Simulation summary

With DFT-PBEsol, we obtain for LiSiNO in Pmmn (on the lattice of LiTiNO) (remark: without LO-TO splitting) a highest phonon wavenumber at q = 0 (without LO–TO splitting) of 734 1/cm.